First-principles data

crystal	symmetry	system	theory	binding energy (positive = bound) for F_O[+] + Sr_Hf[2-] ⇌ (F_O–Sr_Hf)[-] [eV]
monoclinic HfO2	P21/c	F on O's site next to Sr on Hf's site	DFT-HSE06	1.01